First-principles data

With r2SCAN meta-GGA, we obtain for Ag3OsCl2F6 (C2/m) a sizes of spin moments (with spin-orbit coupling, Os) of 1.32 μB.
With r2SCAN meta-GGA, we obtain for Ta$_4$W$_3$Fe (Pmmm, no. 47) a sizes of spin moments (with spin-orbit coupling, Fe) of 1.60 μB.
With r2SCAN meta-GGA, we obtain for BaNpTcO6 (P312) a sizes of spin moments (with spin-orbit coupling, Np) of 1.16 μB and a sizes of spin moments (with spin-orbit coupling, Tc) of 1.58 μB.
With r2SCAN+rVV10, we obtain for Cs3U2NpSe9 (P-3m1) a sizes of spin moments (with spin-orbit coupling, U) of 0.98 μB, a sizes of spin moments (with spin-orbit coupling, Np) of 2.79 μB, a sizes of spin moments (with spin-orbit coupling, Se) of 0.13 μB and a net spin moment (with spin-orbit coupling) of 3.76 μB per formula unit.
With r2SCAN meta-GGA, we obtain for YVSn (P4/nmm, no. 129) a sizes of spin moments (with spin-orbit coupling, V) of 2.19 μB.
With r2SCAN meta-GGA, we obtain for Na2Ca2NpO6 (C2/m) a sizes of spin moments (with spin-orbit coupling, Np) of 0.94 μB and a net spin moment (with spin-orbit coupling) of 0.95 μB per formula unit.
Calculations on Cu$_2$MnTe$_3$ (P2$_1$/m, no. 11) with r2SCAN+rVV10 yield a sizes of spin moments (with spin-orbit coupling, Mn) of 3.88 μB and a net spin moment (with spin-orbit coupling) of 3.52 μB per formula unit.
With r2SCAN+U, we obtain for NiPt2F8 (C2/m) a sizes of spin moments (with spin-orbit coupling, Ni) of 1.73 μB and a sizes of spin moments (with spin-orbit coupling, Pt) of 0.38 μB.